Simulation summary

RbInO2 [#160]; TM; volume of the unit cell (hexagonal axes): 187.4 Å³; number of formula units Z: 3
TaMnNi2 [#139]; DFT-PBEsol; cell volume: 97.65 Å³; number of formula units Z: 2; volume per atom: 12.21 Å³
BaSiF6 [#148]; PET-MAD-S 1.6 (machine-learned potential); cell volume V (hexagonal axes, Z = 3): 324.9 Å³; volume per atom: 13.54 Å³
Mg2Cd2ZnS3Se2 [#1]; DFT-r2SCAN; unit cell volume (10 atoms): 242.8 Å³; volume per atom: 24.28 Å³